{"formula": "Y2Si2S7", "sg": "C2/m", "xc": "LDA", "unit cell volume (22 atoms) [Å³]": 496.9}
{"formula": "Ti3Si3N8", "sg": "Pm", "xc": "PET-OMat-S (machine-learned potential)", "unit cell volume (Z = 1) [Å³]": 172.0, "volume per atom [Å³]": 12.29}